First-principles data

Mg2PbAs2 (space group P-3m1) was studied in r²SCAN+rVV10, where its magnetic moment equals 0.00 μB per formula unit.
NbCo2Ga (space group Fm-3m) was studied in PBEsol, where its total magnetic moment equals 1.99 μB per formula unit.
In28Ga3BO48 (space group P-1) was studied in r2SCAN, where its magnetic moment equals 0.00 μB/formula unit.
Ta4MoAs4 (space group I4/m) was studied in PBEsol, where its net moment equals 0.00 μB per formula unit.